| Formula | Symmetry | Method | Volume of the conventional unit cell (hexagonal axes, 15 atoms) [Å³] |
|---|---|---|---|
| Co4Cu | R-3m | SevenNet-0 (machine-learned potential) | 166.0 |